Calculated properties

With r2SCAN, we obtain for BaB₂S₄ in P2₁/c (at T = 600 K) a median group velocity vg of the heat carriers in the direction of maximum thermal conductivity of 1.8 km s⁻¹ and a τ_median of heat carriers along the axis of largest κ of 5.8 ps.
Calculations on CsRbGa₂TaO₅(AsO₄) in P2₁ with r2SCAN yield a modulus of elasticity in shear of 36 GPa and an E-modulus of 90 GPa.
With r2SCAN, we obtain for EuCrTeO₆ in P3̄1c an average second-order on-site IFC of Eu atoms of 139 N/m, an average second-order on-site IFC of Cr atoms of 379 N/m, an average second-order on-site IFC of Te atoms of 677 N/m and an average second-order on-site IFC of O atoms of 215 N/m.
With r2SCAN+rVV10, we obtain for half-Heusler ThRhSb (at T = 600 K) a cubic anharmonic force as a percentage of the harmonic force at classical thermal displacements of 20, a percent 4-phonon contribution to τ⁻¹ of heat-carrying phonons of 18 and a percentage of lattice thermal conductivity from wave-like tunnelling of 6.
With r2SCAN, we obtain for Y₆Al₂CN in P4/mmm a density ρ of 4.526 g/cm^3, a mean nearest-neighbour distance of 2.604 Å, a lattice parameter along the a axis of 4.828 Å, a unit cell dimension c of 9.656 Å and a mean distance between the aluminum site and the 12 closest atoms of 3.414 Å.
With r2SCAN, we obtain for HfZr2Zn3 in P4/mmm a near-Fermi-level density of states (DOS, window half-width ≈ 0.2 eV) of 0.220 states/eV per atom, an intraband plasma frequency ωp (E ∥ c) of 1.804 eV, a ρ0λ averaged over transport directions of 52.25 10⁻¹⁶ Ω m², a basal-plane ρλ of 49.44 10⁻¹⁶ Ω m² and a c-axis resistivity scaling figure of merit (ρ0λ) of 58.95 10⁻¹⁶ Ω m².
Calculations on a V_Co center in skutterudite cobalt triarsenide (under the most favorable growth conditions for the defect) with r2SCAN with HSE06 band edges (remark: further charges may be stable) yield a formation energy (charge -2, Fermi level at VBM) of 2.27 eV.
Calculations on an Al_Si center in anorthite (CAS2) in P1̄ (Wyck. 2i, x/a = 0.4, y/b = 0.76, z/c = 0.45) with r2SCAN with HSE06 band edges yield a ZPL energy for electron capture by the 0 charge state of 5.30 eV.
Calculations on Cs₂AgNpI₆ in P3̄m1 with r2SCAN+U yield a magnetisation μ0M of 0.10 T.
With r2SCAN, we obtain for (ClF₆)(BF₄) in P4/n a density ρ of 2.64 g/cm^3, a decomposition energy (negative if stable) of -6 meV per atom and an E_coh per atom of 2.70 eV atom⁻¹.
With r2SCAN, we obtain for Dy₂ReO₅ in I4/m a volume per atom of 13.0 Å³/atom.
Calculations on Mg migration by the vacancy mechanism in W in Im-3m (bcc, on W's site, paired with a vacancy of W) with r2SCAN yield a 3D migration energy barrier Em of 1.93 eV, a highest transition-state energy among solute hops of 0.68 eV, an activation energy for diffusion (Ea) of 5.38 eV, a vacancy formation energy (VFE) of 3.67 eV and an impurity-vacancy binding energy (positive for attraction) of 0.22 eV.
Calculations on TiCoNiGe in F4̄3m with r2SCAN yield a position of the reflectivity dip of 620 nm and a R at the reflectance dip of 39 %.
With HSE06, we obtain for ordered Ga₀.₂₅Al₀.₇₅P₀.₇₅Sb₀.₂₅ in Amm2 a computed minimum direct band gap of 1.149 eV.
With PBEsol, we obtain for ordered Ga₀.₅Al₀.₅BAs₂ in Amm2 a lowest zone-center optical phonon frequency (negative if imaginary) of 73.56 cm⁻¹.
Calculations on CoMnCr₂O₆ in R3 with r2SCAN+U yield a volume per atom of 9.7 Å³/atom.
With r2SCAN, we obtain for WCo₂Pt in I4̄m2 a computed band gap of 0.00 eV.
Calculations on AgAl in P2₁/m with r2SCAN yield an ωp of 5.75 eV, a root-mean-square Fermi velocity of 9.86 ×10⁵ m/s, a ρ·λ of 15.6 ×10⁻¹⁶ Ω m², a smallest intraband plasma frequency of 5.24 eV, a ħω_p (max) of 6.15 eV and a ρλ product along the best axis of 13.9 ×10⁻¹⁶ Ω m².
Calculations on Rh₂P(111) (Fm3̄m) covered by Pd₂Si(0001) (P6̄2m) with r2SCAN+rVV10 yield a work of separation (WoS) of 3.29 J/m^2, a shortest interfacial contact distance of 2.30 Å and a junction contact potential of -0.15 eV.
With PBEsol, we obtain for Mo₄CoGaSe₇S in R3m a near-Fermi-level density of states (DOS, window half-width ≈ 0.4 eV) of 0.521 states/eV per atom, a spin polarisation near the Fermi level of -25.66 %, a largest single-site spin moment (m_max) of 0.684 μ_B and an energy of mixing ΔE_mix (reference states: Mo₄CoGaS₈ and Mo₄CoGaSe₈, both in space group F4̄3m) of 39.11 meV per atom.
Calculations on Ac₂O₂Te in I4/mmm with r2SCAN yield a me* of 0.45 m_0.
Calculations on MgSc₅Se₈ in F4̄3m with r2SCAN+rVV10 yield an Im ε_inter at ħω = 3 eV of 8.3 and an Im ε_inter at ħω = 5 eV of 8.8.
Calculations on a Caᵢ center in CaWO₄ (calcium tungstate) in I4₁/a with r2SCAN with HSE06 band edges (remark: further charges may be stable) yield a (2+/+) defect level above the top of the valence band of 3.86 eV, a (2+/+) defect level below the bottom of the conduction band of 1.82 eV and a (+/0) defect level above the top of the valence band of 4.55 eV.
Calculations on RbNaMgBr₃Cl in Pmc2₁ with DD-r2SCANH with spin-orbit coupling yield a computed band gap of 6.84 eV.